Calculated properties

Formula, Symmetry, Theory, Magnetic moment [μB/atom]
Sc3Ir4Sn, R-3m, r2SCAN, 0.1
trigonal VTiGeN, "P-3m1, trigonal", r2SCAN, 0.0
C15H13Br2MnN3, P-1, r2SCAN+rVV10, 0.0
Nb3Ir, Pm-3n, revPBE, 0.0
monoclinic BaSrO4, "C2/m, monoclinic", r2SCAN, 0.0
triclinic TaBi3O8, "P-1, triclinic", r2SCAN, 0.0
orthorhombic Sr3As4, "Fdd2, orthorhombic", r2SCAN, 0.0
orthorhombic Rh6MnCr5, "Cmmm, orthorhombic", r2SCAN, 0.0
Sr2CoRh, R3m, r2SCAN, 0.0
monoclinic FeZrHfGe2, "C2/m, monoclinic", r2SCAN, 0.0
orthorhombic AgPd3Fe, "Cmcm, orthorhombic", PBEsol, 0.8
orthorhombic VCs3O4, "Pnma, orthorhombic", r2SCAN, 0.0